Calculated properties

tetragonal Pt14NiTa (space group P4/mmm) / r2SCAN / energy above hull (E_hull): 38 meV per atom / cohesive energy: 6.00 eV/atom / electronic DOS g(E_F): 1.12 per eV per atom / bare Sommerfeld coefficient: 42.2 mJ/(mol K²) / D_calc: 20.35 g/cm³ / formation enthalpy with spin-orbit coupling: -0.227 eV/atom
tetragonal Au7AgBa2 (space group P-4m2) / r2SCAN / energy above hull (E_hull): 44 meV per atom / cohesive energy: 3.59 eV/atom / electronic DOS g(E_F): 0.23 per eV per atom / bare Sommerfeld coefficient: 5.5 mJ/(mol K²) / D_calc: 12.02 g/cm³ / formation enthalpy with spin-orbit coupling: -0.487 eV/atom
non-crystalline Ge2Sb2Te5 / r2SCAN+rVV10 (remark: a learned potential made the glass) / vibrational entropy at 300 K: 5.83 k_B per atom / energy of zero-point motion: 18.4 meV per atom
U4Re7Si6 (space group Im-3m) / r2SCAN / isochoric heat capacity C_V at T = 50 K: 107 J/(mol K) / isochoric heat capacity C_V at T = 100 K: 235 J/(mol K) / isochoric heat capacity C_V at T = 200 K: 347 J/(mol K) / isochoric heat capacity C_V at T = 298 K: 386 J/(mol K) / isochoric heat capacity C_V at T = 600 K: 413 J/(mol K) / isochoric heat capacity C_V at T = 1000 K: 420 J/(mol K)
Sc3Se4 (space group Cmmm) / r2SCAN / energy above hull (E_hull): 0.0 meV per atom / cohesive energy: 5.13 eV/atom / electronic DOS g(E_F): 0.29 per eV per atom / bare Sommerfeld coefficient: 4.83 mJ/(mol K²) / D_calc: 4.70 g/cm³
tetragonal Zn3Ti2 (space group P4/m) / r2SCAN / energy above hull (E_hull): 66 meV per atom / cohesive energy: 2.97 eV/atom / electronic DOS g(E_F): 0.54 per eV per atom / bare Sommerfeld coefficient: 6.35 mJ/(mol K²) / D_calc: 6.41 g/cm³
rhombohedral Pt2PdSb2 (space group R-3m) / PBEsol+DMFT / electronic specific heat coefficient: 4.285 mJ/(mol K²)
monoclinic Pd8Ge2Se (space group C2/m) / r2SCAN / energy above hull (E_hull): 25 meV per atom / cohesive energy: 4.29 eV/atom / electronic DOS g(E_F): 0.33 per eV per atom / bare Sommerfeld coefficient: 8.5 mJ/(mol K²) / D_calc: 10.5 g/cm³